Computed values

With DFT (PBEsol), we obtain for Sc4Al3GaO12 (space group R3) a unit-cell volume (hexagonal axes, 60 atoms) of 612.6 Å³. With r2SCAN meta-GGA, we obtain for K$_4$TlF$_5$ (space group I4/m) a cell volume (Z = 2) of 387.6 Å³ and a volume per atom of 19.38 Å³. Calculations on BaInZn$_2$Ge (space group Imm2) with r2SCAN meta-GGA yield a volume of the unit cell of 235.0 Å³ and a number of formula units Z of 2. Calculations on YNbSe$_2$Te$_2$ (space group P$\bar{6}$m2) with r2SCAN+D3(BJ) yield a unit cell volume (6 atoms) of 164.2 Å³.